Crystal, Symmetry, Theory, Remark, Result
In₃Ga₂Sb₃Te₃, Pmm2, HISS, -, unit-cell volume 369.5 Å³; number of formula units Z 1
USn, I4₁/amd, DFT (PBEsol), -, unit-cell volume (8 atoms) 188.9 Å³; volume per atom 23.61 Å³
Sc₁₆CdGe₁₁, P4̄, r2SCAN meta-GGA, -, unit-cell volume 570.1 Å³; number of atoms in the cell 28
Zr₂V₄TaMoGe₄, I4mm, PET-OMAD-S (machine-learned potential), -, unit-cell volume (Z = 2) 370.2 Å³; volume per atom 15.42 Å³
AgZn₂GaS₄, Ama2, MACE-MPA-0 (machine-learned potential), -, unit-cell volume 682.0 Å³; number of atoms in the cell 32
Mg3W2Mo3N10, Cmcm, r2SCAN meta-GGA, -, unit-cell volume (Z = 4) 776.2 Å³; volume per atom 10.78 Å³
Bi₄Sc₂In₆Ga₄O₂₁, Cm, r2SCAN meta-GGA, -, unit-cell volume (74 atoms) 1038 Å³; volume per atom 14.03 Å³
ordered Hf₂Al₀.₅Ga₀.₅, I422, DFT (PBE), -, unit-cell volume 241.0 Å³; number of atoms in the cell 12; volume per atom 20.08 Å³
Na₂HgO₂, I4/mmm, r2SCAN+rVV10, -, unit-cell volume (Z = 2) 149.5 Å³
Ca₂Ni₂Ga, C2/m, PET-OMat-S (machine-learned potential), -, unit-cell volume 194.8 Å³; number of atoms in the cell 10; volume per atom 19.48 Å³
CrCoPd₂, P4/mmm, HISS, doubtful: it relaxed to a cell whose proportions differ from the given one's by over 8%, unit-cell volume (4 atoms) 59.50 Å³
Eu₂VO₄(SO₄), I4̄m2, r2SCAN meta-GGA, -, unit-cell volume (24 atoms) 336.2 Å³
PdRu3Ge2Si2, Pm, DFT (PBE), -, unit-cell volume 117.2 Å³; number of formula units Z 1
K₂GeSe₃, P1̄, HSE06+D3, -, unit-cell volume 353.2 Å³; number of formula units Z 2
B2 IrAl, Pm-3m, vdW-DF2, -, unit-cell volume 29.08 Å³; number of atoms in the cell 2
TaRuCu4, F-43m, SevenNet-0 (machine-learned potential), -, unit-cell volume 308.6 Å³; number of atoms in the cell 24
SrC₂O₂N₂, Cc, r2SCAN meta-GGA, -, unit-cell volume (84 atoms) 1028 Å³
ordered La₂Ti₂Si₀.₅Ge₀.₅O₉, Cm, MACE-MPA-0 (machine-learned potential), -, unit-cell volume (56 atoms) 729.1 Å³; volume per atom 13.02 Å³
Zr₃NO, R3̄, MACE-MPA-0 (machine-learned potential), -, "unit-cell volume (hexagonal axes, 30 atoms) 442.6 Å³; volume per atom 14.75 Å³"
BaSnSeS₂, Pnma, HSE06+D3, -, unit-cell volume 489.6 Å³; number of atoms in the cell 20
Cs₂PbBrI₃, Immm, r2SCAN+SOC, -, unit-cell volume 721.6 Å³; number of atoms in the cell 14
NbIrTiAl, F4̄3m, MS2, not the ground state, unit-cell volume 250.7 Å³; number of atoms in the cell 16
Sn₂SeTe₃, P3m1, optB88-vdW, -, unit-cell volume 198.0 Å³; number of formula units Z 1; volume per atom 33.00 Å³
La₃TaSe₇, Cmcm, SevenNet-l3i5 (machine-learned potential), -, unit-cell volume 1253 Å³; number of formula units Z 4; volume per atom 28.47 Å³
Tl₂CaMnCl₆, R3̄, r2SCAN+U+rVV10, -, "unit-cell volume (hexagonal axes, 30 atoms) 804.0 Å³"
Mn₁₆Cr₇RhO₃₂, P1̄, HSE06 hybrid DFT, -, unit-cell volume 611.0 Å³; number of atoms in the cell 56
BaSrI₄, P2₁/m, r2SCAN meta-GGA, -, unit-cell volume 501.4 Å³; number of formula units Z 2
Sr₂Ca₅Mg, I4/mmm, r2SCAN meta-GGA, -, unit-cell volume (Z = 2) 689.0 Å³
Au₃PdSn₄, P3̄m1, DFT (PBEsol), -, unit-cell volume 173.2 Å³; number of atoms in the cell 8; volume per atom 21.65 Å³
NbPtGe, Pnma, HSEsol, -, unit-cell volume 186.5 Å³; number of atoms in the cell 12
CoTe₂O₅, Pbcn, r2SCAN+U, -, unit-cell volume 470.4 Å³; number of atoms in the cell 32
Cs₂NaAlF₆, Fm3̄m, MS0, -, unit-cell volume (40 atoms) 641.9 Å³; volume per atom 16.05 Å³